First-principles data

We ran DFT-r2SCAN on FeCo3 in P63/mmc and found that its energy above the convex hull is 169 meV atom⁻¹, its E_coh per atom is 4.65 eV/atom, its DOS(EF) is 1.17 per eV per atom, its band-structure Sommerfeld coefficient γ_band is 11.04 mJ/(mol K²) and its mass density is 8.73 g/cm3. When ZrI2 in P63/mmc is calculated with a learned potential, harmonic, at constant volume, on a structure that the potential relaxed and DFT didn't, the MLIP harmonic CV(298 K) is 71.7 J/(mol K). When Pd₃Ni₂ in I4/mmm (double counting: fixed, bands: r2scan, kelvin: 600) is calculated with r2SCAN+DMFT at 600 K with a fixed double counting, the share of the density of states projected onto magnetic ions at the poorer gap edge in dynamical mean-field theory (0 if there is no gap or a wide band sets it) is 0.00 % and the electronic heat capacity coefficient by DMFT is 57.5 mJ/(mol K²). We ran r2SCAN+rVV10 on Ni3GeTe2 in P63/mmc and found that its energy above the convex hull is 6 meV atom⁻¹, its E_coh per atom is 4.22 eV/atom, its DOS(EF) is 0.56 per eV per atom, its band-structure Sommerfeld coefficient γ_band is 7.98 mJ/(mol K²), its mass density is 7.70 g/cm3 and its SOC-corrected formation energy is -0.254 eV/atom. Measurements on it find a density of 7.89 g/cm³ (hexagonal, X-ray density). When SnCa₂Ge in Amm2 is calculated with DFT-r2SCAN, the energy above the convex hull is 22 meV atom⁻¹, the E_coh per atom is 3.56 eV/atom, the DOS(EF) is 0.38 per eV per atom, the band-structure Sommerfeld coefficient γ_band is 3.56 mJ/(mol K²), the mass density is 4.10 g/cm3 and the SOC-corrected formation energy is -0.732 eV/atom. When PtCo₃Ti₄ in C2/m is calculated with PBEsol+DMFT, the Sommerfeld coefficient γ is 34.576 mJ/(mol K²). When Ba2SrFe2O6 in I4/mmm is calculated with r2SCAN+U, the 50 K vibrational entropy is 19 J/(mol K), the 100 K vibrational entropy is 70 J/(mol K), the 200 K vibrational entropy is 178 J/(mol K), the 298 K vibrational entropy is 265 J/(mol K), the 600 K vibrational entropy is 440 J/(mol K) and the 1000 K vibrational entropy is 576 J/(mol K). When AlGa₂Hf₂ in C2/m is calculated with DFT-r2SCAN, the energy above the convex hull is 32 meV atom⁻¹, the E_coh per atom is 4.93 eV/atom, the DOS(EF) is 0.40 per eV per atom, the band-structure Sommerfeld coefficient γ_band is 4.70 mJ/(mol K²), the mass density is 9.82 g/cm3 and the SOC-corrected formation energy is -0.535 eV/atom. When Ti₂TaHfO₈ in C2/m is calculated with PBEsol+DMFT, the Sommerfeld coefficient γ is 36.19 mJ/(mol K²). We ran DFT-r2SCAN on Mn₅Cr₃Ti₄ in Amm2 and found that its energy above the convex hull is 37 meV atom⁻¹, its E_coh per atom is 3.84 eV/atom, its DOS(EF) is 0.63 per eV per atom, its band-structure Sommerfeld coefficient γ_band is 17.8 mJ/(mol K²) and its mass density is 6.20 g/cm3. When Y3AgGeS7 in P63 is calculated with DFT-r2SCAN, the CV,m at 50 K is 73 J/(mol K), the CV,m at 100 K is 164 J/(mol K), the CV,m at 200 K is 247 J/(mol K), the CV,m at 298 K is 272 J/(mol K), the CV,m at 600 K is 293 J/(mol K) and the CV,m at 1000 K is 296 J/(mol K). We ran PBEsol+DMFT on a (110) slab of InPd₂Zr in Fm3̄m (6.9 Å slab) and found that its Sommerfeld coefficient γ is 4.996 mJ/(mol K²). We ran DFT-r2SCAN on CaMgIr4 in F-43m and found that its energy above the convex hull is 71 meV atom⁻¹, its E_coh per atom is 5.75 eV/atom, its DOS(EF) is 0.55 per eV per atom, its band-structure Sommerfeld coefficient γ_band is 7.86 mJ/(mol K²), its mass density is 13.51 g/cm3 and its SOC-corrected formation energy is -0.384 eV/atom. We ran DFT-r2SCAN on Mo₂CaSrO₈ in I4̄m2 and found that its 50 K vibrational entropy is 28 J/(mol K), its 100 K vibrational entropy is 89 J/(mol K), its 200 K vibrational entropy is 200 J/(mol K), its 298 K vibrational entropy is 286 J/(mol K), its 600 K vibrational entropy is 462 J/(mol K) and its 1000 K vibrational entropy is 607 J/(mol K). We ran PBEsol+DMFT on NiSiP₂ in Ima2 and found that its Sommerfeld coefficient γ is 6.316 mJ/(mol K²). When In₄Ni in Im3̄m is calculated with PBEsol+DMFT, the Sommerfeld coefficient γ is 6.375 mJ/(mol K²). When U2RhC2 in I4/mmm is calculated with PBEsol, quasi-harmonic to first order, at constant pressure, with the electrons' part, if any, the Cp at room temperature (PBEsol) is 112.0 J/(mol K). We ran DFT-r2SCAN on Ga₆Mn₅ in C2/m and found that its 50 K vibrational entropy is 30 J/(mol K), its 100 K vibrational entropy is 117 J/(mol K), its 200 K vibrational entropy is 265 J/(mol K), its 298 K vibrational entropy is 366 J/(mol K), its 600 K vibrational entropy is 552 J/(mol K) and its 1000 K vibrational entropy is 691 J/(mol K). When CaNi in Cmcm is calculated with DFT-r2SCAN, the energy above the convex hull is 47 meV atom⁻¹, the E_coh per atom is 3.44 eV/atom, the DOS(EF) is 0.50 per eV per atom, the band-structure Sommerfeld coefficient γ_band is 2.36 mJ/(mol K²) and the mass density is 3.75 g/cm3. We ran r2SCAN+rVV10 on Si₂₂.₃O₅₅.₆Li₂₂.₁ glass (remark: a learned potential made the glass) and found that its vibrational entropy S_vib at room temperature is 1.80 k_B per atom and its E_ZPE is 93.3 meV atom⁻¹. When a (110) surface slab of Co₂TiSi (thickness ≈ 8 Å) is calculated with PBEsol+DMFT, the Sommerfeld coefficient γ is 14.408 mJ/(mol K²). We ran PBEsol+DMFT on a (010) slab of Ni₄Ru in Immm (5.3 Å slab) and found that its Sommerfeld coefficient γ is 54.60 mJ/(mol K²). We ran PBEsol+DMFT on AlV₂ in I4/mmm and found that its Sommerfeld coefficient γ is 8.049 mJ/(mol K²). We ran DFT-r2SCAN on V₅TiSb₂ in P4̄m2 and found that its energy above the convex hull is 30 meV atom⁻¹, its E_coh per atom is 4.42 eV/atom, its DOS(EF) is 0.88 per eV per atom, its band-structure Sommerfeld coefficient γ_band is 16.56 mJ/(mol K²), its mass density is 7.45 g/cm3 and its SOC-corrected formation energy is -0.280 eV/atom.